{"compound": "Cu2La", "space_group": "No. 191", "method": "WC", "unit cell volume [Å³]": 59.27, "number of atoms in the cell": 3}
{"compound": "AuBe5", "space_group": "No. 216", "method": "DFT-PBE", "unit cell volume (24 atoms) [Å³]": 227.8}
{"compound": "Al2Ga2N3P", "space_group": "No. 156", "method": "PET-OMat-S (machine-learned potential)", "unit cell volume [Å³]": 104.3, "number of formula units Z": 1, "volume per atom [Å³]": 13.04}
{"compound": "Au2O3Se3S", "space_group": "P1", "method": "r2SCAN+rVV10", "unit cell volume (Z = 6) [Å³]": 1129}
{"compound": "fcc cadmium", "method": "DFT-PBE", "unit cell volume (4 atoms) [Å³]": 91.91}
{"compound": "CdZnSSe", "space_group": "P3m1", "method": "PET-OMAD-S (machine-learned potential)", "unit cell volume [Å³]": 94.13, "number of atoms in the cell": 4, "volume per atom [Å³]": 23.53}
{"compound": "In2AlP3", "space_group": "I-4m2", "method": "DFT-r2SCAN", "unit cell volume (12 atoms) [Å³]": 286.3}
{"compound": "Hg3Bi2S2Cl8", "space_group": "No. 12", "method": "revTPSS", "unit cell volume (Z = 2) [Å³]": 824.4, "volume per atom [Å³]": 27.48}
{"compound": "Al2TeO6", "space_group": "No. 58", "method": "DFT-r2SCAN", "unit cell volume [Å³]": 182.5, "number of atoms in the cell": 18}
{"compound": "CuNi5Mg2B", "space_group": "No. 139", "method": "DFT-r2SCAN", "unit cell volume [Å³]": 409.0, "number of formula units Z": 4}
{"compound": "BiAg3Rb2CsSb", "space_group": "No. 160", "method": "PET-MAD-S 1.6 (machine-learned potential)", "unit cell volume (hexagonal axes, 24 atoms) [Å³]": 854.5}
{"compound": "wurtzite indium phosphide", "method": "DFT-PBE", "unit cell volume (4 atoms) [Å³]": 105.7}